Calculated properties

Ag₂Cl₆IrK (space group R3̄) by HSE06 -> theoretical min. direct gap 3.68 eV, theoretical electronic band gap E_g with SOC included 3.62 eV, theoretical E_g^dir (with SOC) 3.62 eV